Computed values

Task: estimate the PBEsol+DMFT at 600 K with a fixed double counting result for ScMoFeRu₃Ga₂ in Cmme (double counting: fixed, bands: pbesol, kelvin: 600).
Answer: spectral weight on magnetic ions normalised to the total at the poorer edge of the DMFT energy gap, assigned 0 if there is no gap or a broad band sets it 0.00 %